At the r²SCAN level, NbNi15Si4 (P4/mmm) shows a permittivity at 633 nm (ε1) of -9.0 and a permittivity at 633 nm (ε2) of 33.
At the r²SCAN level, YRh2Zn (P4/mmm) shows a permittivity at 633 nm (ε1) of -0.12 and a permittivity at 633 nm (ε2) of 19.
According to r2SCAN+rVV10, AcCuSb2 (P4/nmm) has a permittivity at 633 nm (ε1) of 7.8 and a permittivity at 633 nm (ε2) of 11.
At the r²SCAN level, MoScC₂ (P6₃/mmc) shows a permittivity at 633 nm (ε1) of 10 and a permittivity at 633 nm (ε2) of 16.
At the r²SCAN level, Ti9O2N4 (P-3c1) shows a permittivity at 633 nm (ε1) of 2.6 and a permittivity at 633 nm (ε2) of 18.
At the r²SCAN level, ScMg2Sn3 (Cmmm) shows a permittivity at 633 nm (ε1) of -12 and a permittivity at 633 nm (ε2) of 19.
At the r²SCAN level, CeK₃F₈ (Pm3̄m) shows a permittivity at 633 nm (ε1) of 2.6 and a permittivity at 633 nm (ε2) of 0.18.
According to r2SCAN+rVV10, TaSnS₄ (C2/m) has a permittivity at 633 nm (ε1) of 4.5 and a permittivity at 633 nm (ε2) of 6.8.
At the r²SCAN level, NiCrV₆ (Cmmm) shows a permittivity at 633 nm (ε1) of -6.3 and a permittivity at 633 nm (ε2) of 29.
At the r2SCAN+rVV10 level, ordered CoTe₁.₅Se₀.₅ (C2/m) shows a permittivity at 633 nm (ε1) of 2.5 and a permittivity at 633 nm (ε2) of 19.
According to r²SCAN, Y₆SiAs₂Se₃ (C2/m) has a permittivity at 633 nm (ε1) of 5.6 and a permittivity at 633 nm (ε2) of 6.1.
According to r²SCAN, LaMgGe2 (I41/amd) has a permittivity at 633 nm (ε1) of 3.2 and a permittivity at 633 nm (ε2) of 22.